Computed values

Within r2SCAN+rVV10, trigonal ordered MoTe0.5Se1.5 in P3m1, no. 156 (T = 300 K) is found to have a 100 × F_cubic/F_harmonic at classical thermal displacements of 13, a four-phonon percentage of the total scattering rate of heat-carrying phonons of 2 and a percentage of lattice thermal conductivity from wave-like tunnelling of 0.00. Mn2VS6 in C2/m (at 300 K) was studied in r2SCAN+rVV10, where its 100 × F_cubic/F_harmonic at classical thermal displacements equals 18, its four-phonon percentage of the total scattering rate of heat-carrying phonons equals 22 and its percentage of lattice thermal conductivity from wave-like tunnelling equals 5.